Simulation summary

ErCoH6 (R-3m) was studied in HSE06 (remark: 4f levels left out), where its calculated band gap equals 2.33 eV. NiSi2P3 (Imm2) was studied in r2SCAN (remark: metallic, and in good metals electrons carry most of the heat), where its electronic thermal conductivity by Wiedemann Franz at 300 K equals 21 W/(m K), its bulk over shear modulus equals 1.86, its longitudinal sound speed equals 7.69 km/s, its transverse sound speed equals 4.31 km/s, its mean sound speed equals 4.79 km/s, its Debye temperature equals 554 K and its minimum lattice thermal conductivity equals 1.4 W/(m K). Within r2SCAN+rVV10, an Ag3InAl2Se6(103) slab (I-4) (outermost layer 3 Ag, subsurface Se, from the bulk band edges) is found to have a surface electron affinity of 4.51 eV. Within PBEsol, Ta2NbIr (Fm-3m) is found to have a density of states within about 0.2 eV of the Fermi level of 0.435 states/eV per atom and a mean Fermi velocity of 3.650 10⁵ m/s. Sn substituting for Pb in PbRu2TiO6 (R3) (1 in 4) was studied in PBEsol, where its substitution energy equals -0.24 eV. YScIn2 (Pmmm) was studied in r2SCAN, where its mean spins with what they induce (Y) equals 0.41 μB and its mean spins with what they induce (Sc) equals 0.40 μB. tetragonal spinel ferrous chromite was studied in r2SCAN+U, where its formation energy equals -2.17 eV/atom. When FeCr2O4 (Fd-3m) is measured, the formation enthalpy is -1459 kJ/mol (298 K). Within r2SCAN+rVV10, Ra2HfS4 (I4/mmm) is found to have a nearest neighbours (Hf–S) of 2.48 Å and a nearest neighbours (Ra–S) of 3.20 Å.